Calculated properties

Na2PdP2O7 (C2/c, No. 15), 300 K
functional: r²SCAN
cubic-to-harmonic force ratio in percent at classical thermal displacements: 14
4ph percentage of the scattering rate of heat-carrying modes: 18
100 × κ_C/(κ_P + κ_C): 17

B19 WIr (Pmma), at 600 K
functional: r²SCAN
cubic-to-harmonic force ratio in percent at classical thermal displacements: 16
4ph percentage of the scattering rate of heat-carrying modes: 31
100 × κ_C/(κ_P + κ_C): 0.00

BiAlRhO6 (P-31c, No. 163), 600 K
functional: r²SCAN
cubic-to-harmonic force ratio in percent at classical thermal displacements: 20
4ph percentage of the scattering rate of heat-carrying modes: 6
100 × κ_C/(κ_P + κ_C): 8

AlSiP3 (Pnma, No. 62), 300 K
functional: r²SCAN
cubic-to-harmonic force ratio in percent at classical thermal displacements: 15
4ph percentage of the scattering rate of heat-carrying modes: 7
100 × κ_C/(κ_P + κ_C): 3

CuZnRhO4 (Imma, No. 74), 600 K
functional: r²SCAN
cubic-to-harmonic force ratio in percent at classical thermal displacements: 23
4ph percentage of the scattering rate of heat-carrying modes: 9
100 × κ_C/(κ_P + κ_C): 5

Na2WTe4O12 (C2/c, No. 15), 300 K
functional: r²SCAN
cubic-to-harmonic force ratio in percent at classical thermal displacements: 16
4ph percentage of the scattering rate of heat-carrying modes: 14
100 × κ_C/(κ_P + κ_C): 40

MnSbSe2I (C2/m), at 300 K
functional: r²SCAN+rVV10
cubic-to-harmonic force ratio in percent at classical thermal displacements: 20
4ph percentage of the scattering rate of heat-carrying modes: 10
100 × κ_C/(κ_P + κ_C): 17

α-SrTa2O6, 600 K
functional: r²SCAN
cubic-to-harmonic force ratio in percent at classical thermal displacements: 20
4ph percentage of the scattering rate of heat-carrying modes: 10
100 × κ_C/(κ_P + κ_C): 27

Gd3Cu3Sb4 (I-43d, No. 220), 600 K
functional: r²SCAN
cubic-to-harmonic force ratio in percent at classical thermal displacements: 24
4ph percentage of the scattering rate of heat-carrying modes: 8
100 × κ_C/(κ_P + κ_C): 17

Ag6CrSiO8 (I4_1/amd, No. 141), 300 K
functional: r²SCAN
cubic-to-harmonic force ratio in percent at classical thermal displacements: 17
100 × κ_C/(κ_P + κ_C): 37

MgNiW2O8 (P1, No. 1), 300 K
functional: r²SCAN+U
cubic-to-harmonic force ratio in percent at classical thermal displacements: 13
4ph percentage of the scattering rate of heat-carrying modes: 5
100 × κ_C/(κ_P + κ_C): 5

antiperovskite Sc3InN, 300 K
functional: r²SCAN
cubic-to-harmonic force ratio in percent at classical thermal displacements: 12
4ph percentage of the scattering rate of heat-carrying modes: 8
100 × κ_C/(κ_P + κ_C): 1

Sc4N2S3 (C2/m, No. 12), 300 K
functional: r²SCAN
cubic-to-harmonic force ratio in percent at classical thermal displacements: 15
4ph percentage of the scattering rate of heat-carrying modes: 10
100 × κ_C/(κ_P + κ_C): 2

Ca2PdO4 (Pbam, No. 55), 600 K
functional: r²SCAN
cubic-to-harmonic force ratio in percent at classical thermal displacements: 22
4ph percentage of the scattering rate of heat-carrying modes: 13
100 × κ_C/(κ_P + κ_C): 6

Ba2CaCuCr2F14 (C2/c), at 300 K
functional: r²SCAN+U
cubic-to-harmonic force ratio in percent at classical thermal displacements: 19
4ph percentage of the scattering rate of heat-carrying modes: 14
100 × κ_C/(κ_P + κ_C): 34

RhSbTe (P2_13, No. 198), 600 K
functional: r²SCAN
cubic-to-harmonic force ratio in percent at classical thermal displacements: 19
4ph percentage of the scattering rate of heat-carrying modes: 10
100 × κ_C/(κ_P + κ_C): 3

HgWO4 (C2/c), at 300 K
functional: r²SCAN
cubic-to-harmonic force ratio in percent at classical thermal displacements: 15
4ph percentage of the scattering rate of heat-carrying modes: 15
100 × κ_C/(κ_P + κ_C): 6

EuAl2S4 (Cccm), at 300 K
functional: r²SCAN
cubic-to-harmonic force ratio in percent at classical thermal displacements: 16
4ph percentage of the scattering rate of heat-carrying modes: 8
100 × κ_C/(κ_P + κ_C): 3

Ba4Nb2TeO12 (R3m, No. 160), 600 K
functional: r²SCAN
cubic-to-harmonic force ratio in percent at classical thermal displacements: 21
4ph percentage of the scattering rate of heat-carrying modes: 15
100 × κ_C/(κ_P + κ_C): 39

Li3Gd(BO3)2 (P21/c), at 300 K
functional: r²SCAN
cubic-to-harmonic force ratio in percent at classical thermal displacements: 14
4ph percentage of the scattering rate of heat-carrying modes: 5
100 × κ_C/(κ_P + κ_C): 15

CaFe2O4 (Cmcm), at 600 K
functional: r²SCAN+U
cubic-to-harmonic force ratio in percent at classical thermal displacements: 21
4ph percentage of the scattering rate of heat-carrying modes: 17
100 × κ_C/(κ_P + κ_C): 26

cubic YOF (F-43m, No. 216), 600 K
functional: r²SCAN
cubic-to-harmonic force ratio in percent at classical thermal displacements: 21
4ph percentage of the scattering rate of heat-carrying modes: 10
100 × κ_C/(κ_P + κ_C): 8

La4O4SeS2 (Amm2, No. 38), 600 K
functional: r²SCAN
cubic-to-harmonic force ratio in percent at classical thermal displacements: 23
4ph percentage of the scattering rate of heat-carrying modes: 9
100 × κ_C/(κ_P + κ_C): 9

Na3WO4Cl (P4/nmm), at 300 K
functional: r²SCAN
cubic-to-harmonic force ratio in percent at classical thermal displacements: 17